First-principles data

Compound	Symmetry	System	Method	Result
Ni3TeO6	R3	at 300 K	r2SCAN+U	phonon thermal conductivity 13 W/m-K; monoisotopic lattice thermal conductivity 13 W/m-K; lattice thermal conductivity at a grain size of 100 nm 7.2 W/m-K; phononic thermal diffusivity 4.3 mm²/s; C_V/V 2.99 MJ/(m³ K); heat-capacity-weighted anharmonic phonon linewidth as a percentage of frequency 1.2
La2Rh3PdSn2	P3m1	-	DFT (r2SCAN)	electronic DOS at the Fermi energy 0.52 per eV per atom